Ba2CoAuN [No. 123] by SevenNet-0 (machine-learned potential) => lowest optical phonon at the zone centre (negative if imaginary) 42.35 cm⁻¹
BaGa(BO3)F2 [No. 176], substitutional silicon impurity at the boron site, Δμ at the growth limit of lowest defect ΔH_f by r²SCAN with HSE06 band edges => formation energy with Fermi level at valence band top (charge +1) -3.00 eV, formation energy with Fermi level at valence band top (charge -1) 9.08 eV
Na3Li2NpO6 [C2/m] by HSE => computed least direct gap 3.17 eV, computed band gap with spin-orbit coupling 2.87 eV, computed least direct gap with spin-orbit coupling 2.88 eV
Y3MnInS7 [No. 173], evaluated at temperature T = 300 K by r²SCAN => lattice thermal conductivity within one 100 nm grain (a) 0.83 W/(m K), lattice thermal conductivity within one 100 nm grain (b) 0.83 W/(m K), lattice thermal conductivity within one 100 nm grain (c) 1.2 W/(m K)
Sm3GaS6 [Cmc21] by HSE (remark: 4f levels left out) => computed least direct gap 3.02 eV, computed band gap with spin-orbit coupling 2.94 eV
Sr2CuF8 [No. 2] by r²SCAN => bulk over shear modulus 2.72, longitudinal sound speed 3.55 km/s, transverse sound speed 1.76 km/s, mean sound speed 1.98 km/s, Debye temperature 246 K, minimum lattice thermal conductivity 0.69 W/(m K)
Mg2IrAl [No. 194] by r²SCAN => permittivity at 633 nm (ε1) 3.1, permittivity at 633 nm (ε2) 11
β-Ga2O3 [C2/m], Si on Ga's site next to a vacancy of O by HSE (remark: shallow levels aren't counted) => lowest stable charge 1 e
Cd3BeTe4 [No. 121] by r²SCAN + SOC => undoped carriers of each sign (900 K) 2.2e+15 per cm³
La2Ti3O9(31-1) [No. 12], La2O3 termination above Ti3O6, from the bulk band edges by HSE => surface electron affinity 1.88 eV
ordered Ba1.5Sr0.5Ge [No. 72] by r²SCAN => r2SCAN gap without the coupling 0.11 eV
β-MnO2 [P42/mnm] by r²SCAN+U and HSE06 => electronic permittivity 8.50, ionic permittivity 13.4, refractive index 2.92, birefringence 0.203, reflectance below the gap 0.239, electronic polarisability 4.73 Å³ per formula unit; vs measured: refractive index = 2.4 (pyrolusite, at 589 nm)